DFT results

Calculations on NbN in F-43m with r2SCAN meta-GGA yield a volume of the conventional unit cell of 653.0 Å³ and a number of atoms in the cell of 56.